Simulation summary

Within r2SCAN+D3(BJ), ZrSe2S6 (C2/m) is found to have a conventional cell volume of 398.3 Å³ and a number of atoms in the cell of 18.
BaDy2CuO5 (Pnma) was studied in r2SCAN+U, where its volume of the unit cell equals 491.0 Å³ and its number of atoms in the cell equals 36.
Within r²SCAN, hexagonal CuPd3 (P63/mmc) is found to have a unit cell volume of 113.3 Å³ and a number of formula units Z of 2.
Within r2SCANh, monoclinic Al4Cu4O32S7Se (Cm) is found to have a unit cell volume of 1208 Å³ and a number of formula units Z of 2.
monoclinic Au5In2 (C2/c) was studied in SevenNet-0 (machine-learned potential), where its conventional cell volume equals 565.1 Å³ and its number of atoms in the cell equals 28.
Within GGA-PBEsol, cubic cesium lead fluoride is found to have a cell volume V (5 atoms) of 110.9 Å³.
Mo4RuCo (R-3m) was studied in GGA-PBEsol, where its unit-cell volume (hexagonal axes, 18 atoms) equals 286.3 Å³.
Within r²SCAN, tetragonal AlCo4Ti2Zn (P4/mmm) is found to have a unit-cell volume of 95.89 Å³, a number of formula units Z of 1 and a volume per atom of 11.99 Å³.
hexagonal N3Ta2W (P-6) was studied in rVV10, where its conventional cell volume (6 atoms) equals 69.64 Å³.
Within GGA-PBEsol, monoclinic C5O5Sb6 (Cm) is found to have a unit cell volume (32 atoms) of 453.9 Å³.
Within GGA-PBEsol, scheelite-type lead tungstate is found to have a unit cell volume of 355.6 Å³, a number of formula units Z of 4 and a volume per atom of 14.81 Å³.
Within PET-MAD-S 1.6 (machine-learned potential), orthorhombic Ag3Au (Cmmm) is found to have a cell volume V of 140.2 Å³, a number of atoms in the cell of 8 and a volume per atom of 17.52 Å³.
Within r²SCAN, MgHgS2 (P-4m2) is found to have a unit cell volume (4 atoms) of 96.99 Å³ and a volume per atom of 24.25 Å³.
Within r²SCAN, orthorhombic Nb2Ta (Cmmm) is found to have a unit-cell volume of 216.5 Å³ and a number of formula units Z of 4.
Within PET-OMat-S (machine-learned potential), monoclinic Co3Ni2Si10 (C2/m) is found to have a unit cell volume (Z = 2) of 386.8 Å³ and a volume per atom of 12.89 Å³.
Within SevenNet-0 (machine-learned potential), tetragonal In4Mn4Nb3Ta5 (I4mm) is found to have a conventional cell volume (32 atoms) of 561.0 Å³.
HfRuNiAl (F-43m) was studied in r²SCAN, where its unit cell volume equals 232.9 Å³ and its number of formula units Z equals 4.
cubic IrMoNbTi (F-43m) was studied in SCAN, where its unit cell volume (Z = 4) equals 249.3 Å³.
Within r2SCAN+rVV10, trigonal MgSrTe2 (P-3m1) is found to have a cell volume of 125.2 Å³ and a number of atoms in the cell of 4.
orthorhombic AgSr3 (Pnma) was studied in r²SCAN, where its unit-cell volume equals 687.8 Å³ and its number of formula units Z equals 4.
Within r2SCAN+rVV10, tetragonal AcAgBi2 (P4/nmm) is found to have a cell volume (8 atoms) of 240.0 Å³.
Within PET-OMat-S (machine-learned potential), AgAlSTe (I212121) is found to have a unit cell volume (16 atoms) of 420.2 Å³ and a volume per atom of 26.27 Å³.
trigonal P3Sc2Ti (P-3m1) was studied in MACE-MPA-0 (machine-learned potential), where its unit cell volume equals 104.1 Å³ and its number of atoms in the cell equals 6.
Within SevenNet-0 (machine-learned potential), cubic AgLiS (F-43m) is found to have a cell volume V (Z = 4) of 221.6 Å³.
orthorhombic Hg3PbS2Te2 (Amm2) was studied in PET-OMAD-S (machine-learned potential), where its unit cell volume equals 480.4 Å³ and its number of atoms in the cell equals 16.
triclinic Mn2O5W (P-1) was studied in r2SCAN+U, where its volume of the unit cell (Z = 2) equals 191.0 Å³.
trigonal HfMo8Ti2Zr (P3m1) was studied in PET-OMat-S (machine-learned potential), where its unit cell volume (12 atoms) equals 210.6 Å³ and its volume per atom equals 17.55 Å³.
tetragonal Al4PtSn (P4/mmm) was studied in r2SCAN+SOC, where its unit-cell volume equals 118.1 Å³ and its number of atoms in the cell equals 6.
Within SevenNet-l3i5 (machine-learned potential), tetragonal MoPt3Si2 (P4/mmm) is found to have a conventional cell volume (Z = 1) of 88.27 Å³.
tetragonal Cu5HfSc4 (P4/mmm) was studied in GGA-PBEsol, where its cell volume (Z = 1) equals 165.1 Å³.
L21 GaNi2V was studied in optB86b-vdW, where its unit cell volume (16 atoms) equals 191.2 Å³.
Within GGA-PBEsol, tetragonal AlGd3 (P4mm) (remark: not the ground state) is found to have a unit cell volume (Z = 1) of 104.7 Å³.